formula & symmetry & theory & result \\
\hline
TiFe₄Be₈ & #139 & r2SCAN & volume of the unit cell 248.0 Å³; number of atoms in the cell 26 \\
ordered Cs₁.₅Rb₀.₅O & #166 & r2SCAN & volume of the unit cell (hexagonal axes, 36 atoms) 1201 Å³ \\
Y2Zn4Al3Ga & C222 & r2SCAN+rVV10 & volume of the unit cell 357.7 Å³; number of formula units Z 2 \\
MnHg₃ & #123 & PET-OMat-S (machine-learned potential) & volume of the unit cell (Z = 1) 85.79 Å³ \\
Co₄CN & #43 & PET-OMat-S (machine-learned potential) & volume of the unit cell 439.2 Å³; number of formula units Z 8; volume per atom 9.149 Å³ \\
anatase-type SnO₂ & - & PBE & volume of the unit cell (Z = 4) 170.7 Å³ \\
CuInSnSe₄ & #82 & r2SCAN+rVV10 & volume of the unit cell 364.8 Å³; number of atoms in the cell 14 \\
ordered Sc₀.₅Al₀.₅N & #12 & PBEsol & volume of the unit cell 235.2 Å³; number of atoms in the cell 24 \\
PtSeTe & #156 & r2SCAN+rVV10 & volume of the unit cell 68.16 Å³; number of atoms in the cell 3; volume per atom 22.72 Å³ \\
C9H3BCl4F2N2 & P-1 & r2SCAN+D3(BJ) & volume of the unit cell (Z = 2) 571.9 Å³; volume per atom 13.62 Å³ \\
NbWAu₈ & #65 & r2SCAN & volume of the unit cell (20 atoms) 345.0 Å³; volume per atom 17.25 Å³ \\
NiN & #216 & BEEF-vdW & volume of the unit cell 82.58 Å³; number of formula units Z 4 \\
ZnCP₂ & #122 & PET-OMAD-S (machine-learned potential) & volume of the unit cell 748.5 Å³; number of atoms in the cell 32; volume per atom 23.39 Å³ \\
LaCu₄ & #139 & r2SCAN & volume of the unit cell 167.3 Å³; number of formula units Z 2 \\
Hf₃PO & #63 & optPBE-vdW & volume of the unit cell 313.2 Å³; number of atoms in the cell 20 \\
CoPtGeSi & #31 & SevenNet-0 (machine-learned potential) & volume of the unit cell (8 atoms) 113.9 Å³; volume per atom 14.24 Å³ \\